{"compound": "Ge1 Li1 Mg3 Pd3 Sb2", "space_group": "Imm2, No. 44", "method": "r²SCAN+rVV10", "total spin moment per formula unit [μB]": 0.00}
{"compound": "PdNi3", "space_group": "Pmmm", "method": "TPSS", "remark": "another spin order may be lower", "total spin moment per formula unit [μB]": 2.28}
{"compound": "O5 Ta2", "space_group": "Pmmn, No. 59", "method": "r2SCAN", "total spin moment per formula unit [μB]": 0.00}
{"compound": "Ba1 Co1 O2", "space_group": "P3121, No. 152", "method": "PBEsol", "remark": "other calculations of this phase find no net moment", "total spin moment per formula unit [μB]": 3.0}
{"compound": "Cu2 V1 W1", "space_group": "P-3, No. 147", "method": "r2SCAN", "remark": "the magnetic order is undecided", "total spin moment per formula unit [μB]": 0.1}
{"compound": "B8 Rh18 Si1 Zn10", "space_group": "P4/mbm, No. 127", "method": "r2SCAN", "total spin moment per formula unit [μB]": 0.00}
{"compound": "C3 Ti2 W2", "space_group": "C2/m, No. 12", "method": "r2SCAN", "total spin moment per formula unit [μB]": 0.00}
{"compound": "C2 Mo1 Se2 Ti3", "space_group": "P3m1, No. 156", "method": "PBE", "total spin moment per formula unit [μB]": 0.00}